We ran r2SCAN on Cu2HgSe2SiTe2 (space group Fmm2) and found that its unit cell volume is 808.6 Å³, its number of formula units Z is 4 and its volume per atom is 25.27 Å³. We ran PET-OMat-S (machine-learned potential) on BiCaScSe2Te2 (space group P2/m) and found that its unit cell volume is 215.0 Å³ and its number of atoms in the cell is 7. When ZrRhPdCu (space group Pmmm) is calculated with PET-OMat-S (machine-learned potential), the cell volume V is 61.45 Å³, the number of formula units Z is 1 and the volume per atom is 15.36 Å³. When Lu2MgSe6Si (space group R-3) is calculated with PBEsol, the volume of the conventional unit cell (hexagonal axes, Z = 3) is 702.6 Å³. We ran SevenNet-0 (machine-learned potential) on CuNaO4Sc2 (space group C2/m) and found that its unit cell volume is 206.4 Å³ and its number of formula units Z is 2. When CFN (space group P4/nmm) is calculated with rVV10, the cell volume V (6 atoms) is 101.3 Å³ and the volume per atom is 16.88 Å³. When Chevrel-phase Mo6PuSe8 is calculated with r2SCAN, the cell volume V (hexagonal axes) is 937.3 Å³ and the number of formula units Z is 3. When Na4Br3Cl (space group Amm2) is calculated with HSE06, the volume of the conventional unit cell (16 atoms) is 570.6 Å³ and the volume per atom is 35.66 Å³. We ran r2SCAN on Ag6Ga7O14 (space group R-3) and found that its volume of the conventional unit cell (hexagonal axes) is 989.0 Å³ and its number of atoms in the cell is 81. When LiPtTlZr (space group F-43m) is calculated with r2SCAN, the volume of the conventional unit cell is 281.2 Å³ and the number of formula units Z is 4. We ran r2SCAN on As2Bi3GaIn4 (space group I-4m2) and found that its cell volume V is 658.4 Å³ and its number of atoms in the cell is 20. We ran r2SCAN on LiSn3 (space group R-3m) and found that its unit cell volume (hexagonal axes, Z = 6) is 728.6 Å³. We ran SevenNet-l3i5 (machine-learned potential) on Ti4ZrCu (space group P4/mmm) (remark: doubtful: it relaxed to a cell whose proportions differ from the given one's by over 8%) and found that its unit cell volume is 104.7 Å³ and its number of atoms in the cell is 6. When BiCaLi (space group Pnma) is calculated with r2SCAN+rVV10, the cell volume V is 307.4 Å³, the number of formula units Z is 4 and the volume per atom is 25.62 Å³. When PtS2Se2Sn (space group C2/m) is calculated with rev-vdW-DF2, the unit-cell volume (Z = 2) is 269.1 Å³. When 3R-MoSSe is calculated with PBE+D3(BJ), the unit cell volume (hexagonal axes) is 164.8 Å³ and the number of atoms in the cell is 9. When rocksalt AsTm (space group Fm-3m) is calculated with r2SCAN, the conventional cell volume is 193.2 Å³ and the number of atoms in the cell is 8. When BGaIn2P4 (space group Pm) is calculated with PBEsol, the conventional cell volume (8 atoms) is 159.9 Å³. When AgCu2Se4Sn (space group I-42m) is calculated with r2SCAN, the volume of the unit cell is 382.2 Å³ and the number of formula units Z is 2. We ran r2SCAN on TiV3 (space group P4/nmm) and found that its cell volume (8 atoms) is 114.0 Å³ and its volume per atom is 14.25 Å³. When MnPb4Se4Te (space group I-4) is calculated with LDA, the unit cell volume is 560.8 Å³ and the number of formula units Z is 2. When Pb2SSe (space group P3m1) is calculated with r2SCAN, the conventional cell volume (4 atoms) is 116.6 Å³ and the volume per atom is 29.14 Å³. We ran PBEsol on Ga2P4SiZn (space group I-42m) and found that its conventional cell volume is 310.4 Å³, its number of atoms in the cell is 16 and its volume per atom is 19.40 Å³. We ran r2SCAN on MoO8Sb2 (space group P2_1) and found that its conventional cell volume (Z = 2) is 261.4 Å³.